hexagonal In3La3Pd2Rh in P-62m, no. 189 | DFT-r2SCAN (remark: metallic, and in good metals electrons carry most of the heat) | B/G ratio 3.61 | speed of sound (longitudinal) 3.69 km/s | speed of sound (transverse waves) 1.66 km/s | average acoustic velocity 1.87 km/s | Debye characteristic temperature 194 K | glass limit of κ_lat 0.47 W m-1 K-1
triclinic FeIn2O6Sn in P1, no. 1 | r²SCAN+U | B/G ratio 2.82 | speed of sound (longitudinal) 6.07 km/s | speed of sound (transverse waves) 2.98 km/s | average acoustic velocity 3.34 km/s | Debye characteristic temperature 432 K | glass limit of κ_lat 1.3 W m-1 K-1
orthorhombic MgO6Pd2Pt in Cmmm, no. 65 | DFT-r2SCAN | B/G ratio 2.71 | speed of sound (longitudinal) 6.07 km/s | speed of sound (transverse waves) 3.02 km/s | average acoustic velocity 3.38 km/s | Debye characteristic temperature 452 K | glass limit of κ_lat 1.4 W m-1 K-1
tetragonal FePd4 in I4/m, no. 87 | DFT-r2SCAN (remark: metallic, and in good metals electrons carry most of the heat) | B/G ratio 3.40 | speed of sound (longitudinal) 4.83 km/s | speed of sound (transverse waves) 2.22 km/s | average acoustic velocity 2.50 km/s | Debye characteristic temperature 305 K | glass limit of κ_lat 0.87 W m-1 K-1
MgGa2 in Pbam | DFT-r2SCAN (remark: metallic, and in good metals electrons carry most of the heat) | B/G ratio 3.28 | speed of sound (longitudinal) 4.19 km/s | speed of sound (transverse waves) 1.95 km/s | average acoustic velocity 2.20 km/s | Debye characteristic temperature 247 K | glass limit of κ_lat 0.64 W m-1 K-1
tetragonal NiRh6V in I4/mmm, no. 139 | DFT-r2SCAN (remark: metallic, and in good metals electrons carry most of the heat) | B/G ratio 1.92 | speed of sound (longitudinal) 6.33 km/s | speed of sound (transverse waves) 3.51 km/s | average acoustic velocity 3.91 km/s | Debye characteristic temperature 492 K | glass limit of κ_lat 1.3 W m-1 K-1
cubic Al12AuLa4 in Im-3m, no. 229 | DFT-r2SCAN (remark: metallic, and in good metals electrons carry most of the heat) | B/G ratio 1.36 | speed of sound (longitudinal) 5.41 km/s | speed of sound (transverse waves) 3.30 km/s | average acoustic velocity 3.64 km/s | Debye characteristic temperature 392 K | glass limit of κ_lat 0.87 W m-1 K-1
orthorhombic AuBa2Se in Cmcm, no. 63 | r²SCAN+rVV10 (remark: metallic, and in good metals electrons carry most of the heat) | B/G ratio 2.23 | speed of sound (longitudinal) 2.91 km/s | speed of sound (transverse waves) 1.54 km/s | average acoustic velocity 1.72 km/s | Debye characteristic temperature 157 K | glass limit of κ_lat 0.31 W m-1 K-1
SrGeSeO6 in P-31c | DFT-r2SCAN | B/G ratio 1.95 | speed of sound (longitudinal) 6.44 km/s | speed of sound (transverse waves) 3.56 km/s | average acoustic velocity 3.96 km/s | Debye characteristic temperature 507 K | glass limit of κ_lat 1.4 W m-1 K-1
CaPtAl4Ge2 in R-3m | DFT-r2SCAN (remark: metallic, and in good metals electrons carry most of the heat) | B/G ratio 1.96 | speed of sound (longitudinal) 5.10 km/s | speed of sound (transverse waves) 2.81 km/s | average acoustic velocity 3.13 km/s | Debye characteristic temperature 344 K | glass limit of κ_lat 0.81 W m-1 K-1
tetragonal La3PdRu2 in P4/mmm, no. 123 | DFT-r2SCAN (remark: metallic, and in good metals electrons carry most of the heat) | B/G ratio 4.53 | speed of sound (longitudinal) 3.60 km/s | speed of sound (transverse waves) 1.49 km/s | average acoustic velocity 1.68 km/s | Debye characteristic temperature 176 K | glass limit of κ_lat 0.45 W m-1 K-1
monoclinic Al5Fe6V in P2/m, no. 10 | DFT-r2SCAN (remark: metallic, and in good metals electrons carry most of the heat) | B/G ratio 1.12 | speed of sound (longitudinal) 6.51 km/s | speed of sound (transverse waves) 4.16 km/s | average acoustic velocity 4.57 km/s | Debye characteristic temperature 591 K | glass limit of κ_lat 1.6 W m-1 K-1
Rh4PtGa5 in P4/mmm | DFT-r2SCAN (remark: metallic, and in good metals electrons carry most of the heat) | B/G ratio 4.49 | speed of sound (longitudinal) 4.81 km/s | speed of sound (transverse waves) 1.99 km/s | average acoustic velocity 2.25 km/s | Debye characteristic temperature 280 K | glass limit of κ_lat 0.85 W m-1 K-1
monoclinic CrPS4 in C2/m, no. 12 | r²SCAN+rVV10 | B/G ratio 1.53 | speed of sound (longitudinal) 4.58 km/s | speed of sound (transverse waves) 2.70 km/s | average acoustic velocity 3.00 km/s | Debye characteristic temperature 327 K | glass limit of κ_lat 0.75 W m-1 K-1
tetragonal Mg8Ru in I4/mmm, no. 139 | DFT-r2SCAN (remark: metallic, and in good metals electrons carry most of the heat) | B/G ratio 1.43 | speed of sound (longitudinal) 5.85 km/s | speed of sound (transverse waves) 3.52 km/s | average acoustic velocity 3.89 km/s | Debye characteristic temperature 425 K | glass limit of κ_lat 0.97 W m-1 K-1
monoclinic Ag2Ca3Sn4 in C2/m, no. 12 | DFT-r2SCAN (remark: metallic, and in good metals electrons carry most of the heat) | B/G ratio 2.09 | speed of sound (longitudinal) 3.80 km/s | speed of sound (transverse waves) 2.05 km/s | average acoustic velocity 2.29 km/s | Debye characteristic temperature 229 K | glass limit of κ_lat 0.50 W m-1 K-1
orthorhombic Fe4Zn in Fmmm, no. 69 | DFT-r2SCAN (remark: metallic, and in good metals electrons carry most of the heat) | B/G ratio 2.45 | speed of sound (longitudinal) 5.44 km/s | speed of sound (transverse waves) 2.80 km/s | average acoustic velocity 3.13 km/s | Debye characteristic temperature 407 K | glass limit of κ_lat 1.2 W m-1 K-1
orthorhombic Cr2Pd3Pt3 in Pmmm, no. 47 | DFT-r2SCAN (remark: metallic, and in good metals electrons carry most of the heat) | B/G ratio 2.71 | speed of sound (longitudinal) 4.58 km/s | speed of sound (transverse waves) 2.28 km/s | average acoustic velocity 2.55 km/s | Debye characteristic temperature 310 K | glass limit of κ_lat 0.84 W m-1 K-1
rhombohedral Al7Ca2 in R-3m, no. 166 | DFT-r2SCAN (remark: metallic, and in good metals electrons carry most of the heat) | B/G ratio 1.94 | speed of sound (longitudinal) 6.65 km/s | speed of sound (transverse waves) 3.68 km/s | average acoustic velocity 4.10 km/s | Debye characteristic temperature 448 K | glass limit of κ_lat 1.1 W m-1 K-1
hexagonal BiNb3Te3 in P6_3/m, no. 176 | r²SCAN+rVV10 (remark: metallic, and in good metals electrons carry most of the heat) | B/G ratio 1.92 | speed of sound (longitudinal) 3.82 km/s | speed of sound (transverse waves) 2.12 km/s | average acoustic velocity 2.36 km/s | Debye characteristic temperature 236 K | glass limit of κ_lat 0.51 W m-1 K-1
monoclinic Mo3Nb2V4 in C2/m, no. 12 | DFT-r2SCAN (remark: metallic, and in good metals electrons carry most of the heat) | B/G ratio 4.03 | speed of sound (longitudinal) 5.62 km/s | speed of sound (transverse waves) 2.42 km/s | average acoustic velocity 2.74 km/s | Debye characteristic temperature 330 K | glass limit of κ_lat 0.95 W m-1 K-1
Zn(H2SO4)2(HSO4)2 in P21/c | r²SCAN+rVV10 | B/G ratio 1.60 | speed of sound (longitudinal) 4.14 km/s | speed of sound (transverse waves) 2.42 km/s | average acoustic velocity 2.68 km/s | Debye characteristic temperature 364 K | glass limit of κ_lat 1.0 W m-1 K-1
triclinic P15Sn in P-1, no. 2 | r²SCAN+rVV10 (remark: metallic, and in good metals electrons carry most of the heat) | B/G ratio 1.66 | speed of sound (longitudinal) 4.16 km/s | speed of sound (transverse waves) 2.41 km/s | average acoustic velocity 2.67 km/s | Debye characteristic temperature 287 K | glass limit of κ_lat 0.65 W m-1 K-1
trigonal AlLa3Zn2 in P-3m1, no. 164 | DFT-r2SCAN (remark: metallic, and in good metals electrons carry most of the heat) | B/G ratio 1.82 | speed of sound (longitudinal) 3.77 km/s | speed of sound (transverse waves) 2.12 km/s | average acoustic velocity 2.36 km/s | Debye characteristic temperature 234 K | glass limit of κ_lat 0.50 W m-1 K-1